Computed values

bixbyite In2O3, iron-on-indium substitution (FeIn), site 8a at 0 0 0 by r²SCAN with HSE06 band edges => (+1/+2) thermodynamic transition level above the valence band edge 1.04 eV, (+1/+2) thermodynamic transition level below the conduction band edge 1.55 eV, (0/+1) thermodynamic transition level above the valence band edge 1.30 eV, (0/+1) thermodynamic transition level below the conduction band edge 1.30 eV
GaAs, ruthenium-on-gallium substitution (RuGa) by DD-RSH-CAM => (0/+1) thermodynamic transition level above the valence band edge 0.59 eV, (0/+1) thermodynamic transition level below the conduction band edge 0.94 eV, (-1/0) thermodynamic transition level above the valence band edge 1.21 eV, (-1/0) thermodynamic transition level below the conduction band edge 0.32 eV
Mg2ZnN2 (space group I4/mmm), magnesium-on-zinc antisite (MgZn) by DD-RSH-CAM => (0/+2) thermodynamic transition level above the valence band edge 0.88 eV, (0/+2) thermodynamic transition level below the conduction band edge 0.90 eV
4H-SiC, molybdenum-on-carbon substitution (MoC), site 2b at 1/3 2/3 0.44 by HSE06 (remark: further charges may be stable) => (+2/+3) thermodynamic transition level above the valence band edge 0.41 eV, (+2/+3) thermodynamic transition level below the conduction band edge 2.73 eV, (+1/+2) thermodynamic transition level above the valence band edge 1.24 eV, (+1/+2) thermodynamic transition level below the conduction band edge 1.90 eV, (0/+1) thermodynamic transition level above the valence band edge 1.71 eV, (0/+1) thermodynamic transition level below the conduction band edge 1.44 eV
beta-Ga2O3, nickel-on-gallium substitution (NiGa), site 4i at 0.34 0 0.19 by HSE06 => (0/+1) thermodynamic transition level above the valence band edge 1.03 eV, (0/+1) thermodynamic transition level below the conduction band edge 3.18 eV, (-1/0) thermodynamic transition level above the valence band edge 1.72 eV, (-1/0) thermodynamic transition level below the conduction band edge 2.49 eV
Cu2CdGeTe2S2 (space group C2), fluorine-on-sulfur substitution (FS) by r²SCAN with HSE06 band edges => (-1/+1) thermodynamic transition level above the valence band edge 0.63 eV, (-1/+1) thermodynamic transition level below the conduction band edge 0.42 eV
Ruddlesden–Popper Ba3Sn2O7, fluorine-on-oxygen substitution (FO), site 4e at 0 0 0.31 by HSE06 => (0/+1) thermodynamic transition level above the valence band edge 3.52 eV, (0/+1) thermodynamic transition level below the conduction band edge 0.02 eV
scheelite CaWO4, nitrogen-on-oxygen substitution (NO) by HSE06 => (-1/0) thermodynamic transition level above the valence band edge 2.27 eV, (-1/0) thermodynamic transition level below the conduction band edge 3.42 eV
Cu2Ga2Te3S (space group C2), nitrogen-on-sulfur substitution (NS) by HSE06 => (-1/0) thermodynamic transition level above the valence band edge 0.04 eV, (-1/0) thermodynamic transition level below the conduction band edge 1.44 eV
Ba2TiO4 (space group P21/c), Cr on Ti's site by r²SCAN with HSE06 band edges (remark: Its formation energy is below zero at every Fermi level, so either the crystal takes up this defect in bulk, or a competing phase that would limit it isn't listed) => (+1/+2) thermodynamic transition level above the valence band edge 1.89 eV, (+1/+2) thermodynamic transition level below the conduction band edge 3.85 eV, (0/+1) thermodynamic transition level above the valence band edge 2.75 eV, (0/+1) thermodynamic transition level below the conduction band edge 2.98 eV, (-1/0) thermodynamic transition level above the valence band edge 4.65 eV, (-1/0) thermodynamic transition level below the conduction band edge 1.08 eV
K3Al2As3 (space group P2_1/m), carbon-on-arsenic substitution (CAs), site 2e at 0.31 0.25 0.47 by r²SCAN+rVV10 with HSE06 band edges (remark: further charges may be stable) => (-1/0) thermodynamic transition level above the valence band edge 0.61 eV, (-1/0) thermodynamic transition level below the conduction band edge 1.47 eV
LiSi2N3 (space group Cmc21), Si on Li's site by r²SCAN with HSE06 band edges => (+2/+3) thermodynamic transition level above the valence band edge 2.71 eV, (+2/+3) thermodynamic transition level below the conduction band edge 3.80 eV, (+1/+2) thermodynamic transition level above the valence band edge 2.83 eV, (+1/+2) thermodynamic transition level below the conduction band edge 3.68 eV, (0/+1) thermodynamic transition level above the valence band edge 3.83 eV, (0/+1) thermodynamic transition level below the conduction band edge 2.67 eV